Task: estimate the r2SCAN, for the best-conducting or the mean polarisation result for CaNi2Si2 in I4/mmm.
Answer: energy of the lowest plasmon for the best-conducting or the mean polarisation 16.73 eV

Task: estimate the r2SCAN, for the best-conducting or the mean polarisation result for HgNb3S6 in P-6m2 (wavelength: 555, thickness: 200) (remark: above a zero of ε1 at 1.48 eV that is too damped to count).
Answer: energy of the lowest plasmon for the best-conducting or the mean polarisation 20.49 eV

Q: What does r2SCAN, for the best-conducting or the mean polarisation give for Y3Ag4Si4 in Immm?
A: The energy of the lowest plasmon for the best-conducting or the mean polarisation is 14.53 eV.

Q: What does r2SCAN+rVV10, for the best-conducting or the mean polarisation give for Pt2Zn2SnSb in P-4m2?
A: The energy of the lowest plasmon for the best-conducting or the mean polarisation is 15.18 eV.

Q: What does PBEsol, for the best-conducting or the mean polarisation give for BaHg4In2Ge2 in P4/mmm (wavelength: 532, thickness: 10)?
A: The energy of the lowest plasmon for the best-conducting or the mean polarisation is 9.78 eV.

Q: What does r2SCAN, for the best-conducting or the mean polarisation give for BaIn2P in P4/nmm (wavelength: 633, thickness: 10) (remark: above a zero of ε1 at 2.69 eV that is too damped to count)?
A: The energy of the lowest plasmon for the best-conducting or the mean polarisation is 10.72 eV.

Task: estimate the r2SCAN+rVV10, for the best-conducting or the mean polarisation result for BaSb3 in Pm-3m.
Answer: energy of the lowest plasmon for the best-conducting or the mean polarisation 13.28 eV

Task: estimate the r2SCAN+rVV10, for the best-conducting or the mean polarisation result for BiTh2N2 in I4/mmm.
Answer: energy of the lowest plasmon for the best-conducting or the mean polarisation 1.70 eV